DFT results

compound  symmetry  case  theory  result
rhombohedral NaScTiPbO<sub>6</sub>  R3, rhombohedral  -  HSE06+BSE  binding energy E<sub>bind</sub> of the lowest momentum-direct exciton 0.523 eV; energy of the first bright exciton 3.222 eV; n<sub>BSE</sub>(589 nm) 2.449
rhombohedral Be<sub>2</sub>BO<sub>3</sub>H  R-3c, rhombohedral  +3% equibiaxial strain in (0001), other strain components zero  HSE06+BSE  binding energy E<sub>bind</sub> of the lowest momentum-direct exciton 1.398 eV; energy of the first bright exciton 6.226 eV; n<sub>BSE</sub>(589 nm) 1.666
orthorhombic Rb<sub>2</sub>TlPO<sub>4</sub>  Imm2, orthorhombic  -  G0W0+BSE  binding energy E<sub>bind</sub> of the lowest momentum-direct exciton 1.095 eV; energy of the first bright exciton 4.759 eV; lowest photon energy hν with α ≥ 10 μm⁻¹ 4.637 eV; power reflection coefficient at 589 nm 8.813 %; index of refraction at 589 nm 1.844
triclinic CH<sub>7</sub>Al<sub>3</sub>O  P-1, triclinic  in the CH<sub>7</sub>Ga<sub>3</sub>O lattice  HSE06+BSE  binding energy E<sub>bind</sub> of the lowest momentum-direct exciton 0.879 eV; energy of the first bright exciton 2.218 eV